First-principles data

* Ba2AlNbO6 (space group Fm-3m), interstitial O: r²SCAN with HSE06 band edges zero-phonon line for hole capture in charge state -1 3.53 eV, relaxation energy for hole capture in charge state -1 2.14 eV, average vibrational quantum for hole capture by a center of charge -1 38 meV, lower limit on the Huang–Rhys factor for hole capture by a center of charge -1 55.6, classical hole capture barrier from the configuration coordinate diagram (initial charge -1) 0.22 eV, emission peak energy for radiative hole capture in charge state -1 1.39 eV
* La2Ni2AsP (space group P-6m2, #187): DFT-r2SCAN 450 nm reflectance 40 %, 550 nm reflectance 43 %, 633 nm reflectance 45 %, 650 nm reflectance 43 %